{"compound": "rocksalt silver bromide", "system": "P = 2 GPa", "method": "GW (G0W0 from PBE)", "calculated smallest direct gap [eV]": 4.022, "expt.": "AgBr (phase not stated) at ambient pressure: smallest direct gap 4.44 eV (4.2 K, exciton peak plus binding energy, optical absorption)"}
{"compound": "rocksalt calcium selenide", "space_group": "Fm-3m", "system": "+1% (001) biaxial strain", "method": "PET-OMat-S (machine-learned potential)", "mean lattice thermal conductivity at 300 K [W/(m K)]": 11.23, "lattice thermal conductivity across the c axis at 300 K [W/(m K)]": 10.68, "lattice thermal conductivity along the c axis at 300 K [W/(m K)]": 12.35, "mean lattice thermal conductivity at 300 K with a single isotope of each element [W/(m K)]": 12.13}